Simulation summary

compound; symmetry; method; result
Ta2Nb4C3; P-3m1; GGA-PBE; "unit cell volume 126.9 Å³; number of atoms in the cell 9"
copper gallium telluride; P3m1; rev-vdW-DF2; "conventional cell volume 115.0 Å³; number of formula units Z 1; volume per atom 28.75 Å³"
CdIn2SiAs4; I-4; r2SCAN+rVV10; conventional cell volume (Z = 2) 413.6 Å³
WNbC; R3m; optB88-vdW; cell volume V (hexagonal axes, Z = 3) 119.8 Å³
Na2ZnVO4; P-6m2; SevenNet-l3i5 (machine-learned potential); "unit cell volume 107.2 Å³; number of atoms in the cell 8; volume per atom 13.39 Å³"
Hg3S2Se; P63mc; Stillinger-Weber (force field); "cell volume V 312.9 Å³; number of atoms in the cell 12"
cubic gallium antimonide; -; PBE+D4; "cell volume 231.6 Å³; number of formula units Z 4; volume per atom 28.95 Å³"
BaLa2Rh; R-3m; r2SCAN meta-GGA; volume of the conventional unit cell (hexagonal axes, 12 atoms) 486.5 Å³
Os2ZrAl; Fm-3m; GGA-PBE; "conventional cell volume 253.1 Å³; number of formula units Z 4"
InB5N2Sb4; P3m1; MACE-MPA-0 (machine-learned potential); "cell volume V 199.8 Å³; number of atoms in the cell 12"
Sr2Cu2MgO2Se2; I4/mmm; GAM; "unit cell volume 325.9 Å³; number of formula units Z 2"
SrMgMo2N4; P-3m1; r2SCAN meta-GGA; "conventional cell volume 87.44 Å³; number of formula units Z 1"
Ti2Ir2SnS; I-42d; r2SCAN meta-GGA; unit cell volume (Z = 4) 428.2 Å³
baddeleyite-type TiO2; P21/c; r2SCAN+rVV10; unit cell volume (12 atoms) 115.0 Å³
In4SSe5; C2/m; GGA-PBEsol; "volume of the unit cell 500.2 Å³; number of formula units Z 2"
Ba2ZnH6; P-3m1; PET-MAD-S 1.6+D3(BJ) (machine-learned potential); "cell volume V 117.2 Å³; number of formula units Z 1"
MnRu2Al3; P4/mmm; GGA-PBEsol; volume of the conventional unit cell (Z = 1) 78.83 Å³
CaCo7Si3; P4/nmm; r2SCAN meta-GGA; cell volume V (Z = 2) 281.6 Å³
AlBNAs; P-6m2; PBE+D3(BJ); "unit cell volume 59.68 Å³; number of formula units Z 1"
Ba2Zr6PCl17; I4/m; r2SCAN+rVV10; "unit cell volume 1310 Å³; number of formula units Z 2; volume per atom 25.19 Å³"
Sc3InN4; R-3m; GGA-PBEsol; "unit cell volume (hexagonal axes) 276.9 Å³; number of formula units Z 3; volume per atom 11.54 Å³"
YGaCl6; Fm-3m; LAK; "unit cell volume 1003 Å³; number of atoms in the cell 32; volume per atom 31.35 Å³"
GaAl2Si2As3; P63mc; r2SCAN+rVV10; "cell volume 351.8 Å³; number of formula units Z 2; volume per atom 21.99 Å³"
Ta2CrZn; P4/mmm; HSE06 hybrid DFT; "unit cell volume 61.37 Å³; number of formula units Z 1"
VHfCN; I-4m2; GGA-PBEsol; unit cell volume (16 atoms) 166.4 Å³
Ag2ZnGeSe4; I-4; r2SCAN meta-GGA; "conventional cell volume 397.2 Å³; number of atoms in the cell 16"
BaMn2P2; I4/mmm; GGA-PBEsol; "volume of the conventional unit cell 177.4 Å³; number of atoms in the cell 10"
BAl3PSb3; R3m; r2SCAN meta-GGA; "unit cell volume (hexagonal axes) 602.0 Å³; number of atoms in the cell 24"
CsNdCuTe3; Cmcm; r2SCAN+rVV10; cell volume (Z = 4) 857.5 Å³
CrTaMo2O10; P4/n; r2SCAN+U; "unit-cell volume 367.9 Å³; number of formula units Z 2"
Rb2Mo3O9(TeO3); R3; r2SCAN meta-GGA; "unit cell volume (hexagonal axes, 54 atoms) 886.7 Å³; volume per atom 16.42 Å³"
CsIrS2; P63/mmc; HISS; "unit cell volume 175.5 Å³; number of atoms in the cell 8"